First-principles data

## SiC (Imm2), at 15 GPa
r2SCAN results
d_max from C to its first coordination shell: 1.585 Å
ΔV/V: -6.236 %